Simulation summary

rhombohedral NbS₂ in R3̄m
functional: PBEsol+DMFT
Sommerfeld parameter γ: 5.265 mJ/(mol K²)
expt.: NbS2 (2H, P63/mmc): Sommerfeld coefficient 18 mJ/(mol K²) (approximate value)

tetragonal Ca₂Ti₂As₂OCl₂ in I4/mmm, (001) biaxial strain, ε = -0.75%
functional: PBEsol+DMFT
Sommerfeld parameter γ: 13.167 mJ/(mol K²)

Fe3Al2Si in P63/mmc
functional: PBEsol+DMFT
Sommerfeld parameter γ: 98.04 mJ/(mol K²)

orthorhombic Fe₂Ni in Cmcm
functional: PBEsol+DMFT
Sommerfeld parameter γ: 51.21 mJ/(mol K²)

rhombohedral Ti₃Te₄ in R3̄m
functional: PBEsol+DMFT
Sommerfeld parameter γ: 52.570 mJ/(mol K²)

cubic Ni₂Si in Fm3̄m, cell parameters taken from Ir₂Si
functional: PBEsol+DMFT
Sommerfeld parameter γ: 9.036 mJ/(mol K²)

Hf2PdN in R3m
functional: PBEsol+DMFT
Sommerfeld parameter γ: 5.324 mJ/(mol K²)

MoAlC in P4/nmm
functional: PBEsol+DMFT
Sommerfeld parameter γ: 3.756 mJ/(mol K²)

IrCo4Ni2 in R3m, -1% biaxial strain in the (0001) plane
functional: PBEsol+DMFT
Sommerfeld parameter γ: 110.04 mJ/(mol K²)

trigonal Ta₃NbW₂C₃ in P3m1
functional: PBEsol+DMFT
Sommerfeld parameter γ: 7.965 mJ/(mol K²)

trigonal Ni₂ZnAl₂ in P3̄m1
functional: PBEsol+DMFT
Sommerfeld parameter γ: 5.190 mJ/(mol K²)

RhCu5 in P-3m1
functional: PBEsol+DMFT
Sommerfeld parameter γ: 8.466 mJ/(mol K²)

trigonal ZrCo₂Sb₂ in P3̄m1, at 1.5 GPa
functional: PBEsol+DMFT
Sommerfeld parameter γ: 12.035 mJ/(mol K²)

trigonal V₃FeAl₂C₂ in P3m1
functional: PBEsol+DMFT
Sommerfeld parameter γ: 59.704 mJ/(mol K²)

Nb2CrFe3 in R-3m
functional: PBEsol+DMFT
Sommerfeld parameter γ: 23.694 mJ/(mol K²)

orthorhombic RuIrCo in Pmm2
functional: PBEsol+DMFT
Sommerfeld parameter γ: 14.793 mJ/(mol K²)

orthorhombic Cr₂CuN in Pmmn
functional: PBEsol+DMFT
Sommerfeld parameter γ: 14.072 mJ/(mol K²)

trigonal TiWVC₃ in P3m1
functional: PBEsol+DMFT
Sommerfeld parameter γ: 7.368 mJ/(mol K²)

tetragonal Nb₄FeCu₃ in P4/mmm
functional: PBEsol+DMFT
remark: doubtful: differences from other cells or methods may come from unequal k-meshes, smearings or other settings
Sommerfeld parameter γ: 25.480 mJ/(mol K²)

orthorhombic MoReSe₄ in Pmmn
functional: PBEsol+DMFT
Sommerfeld parameter γ: 7.170 mJ/(mol K²)

tetragonal TiRhCu₂ in I4/mmm
functional: PBEsol+DMFT
Sommerfeld parameter γ: 4.568 mJ/(mol K²)

C54 TiSi₂
functional: PBEsol+DMFT
Sommerfeld parameter γ: 2.883 mJ/(mol K²)
expt.: Sommerfeld coefficient 3.36 mJ/(mol K²) (face-centred orthorhombic, single crystal, low-temperature heat capacity)

monoclinic VSnSe₃Te in Cm
functional: PBEsol+DMFT
Sommerfeld parameter γ: 17.790 mJ/(mol K²)

Zr4MoN4 in I4/m, +0.75% biaxial strain in the (001) plane
functional: PBEsol+DMFT
Sommerfeld parameter γ: 6.768 mJ/(mol K²)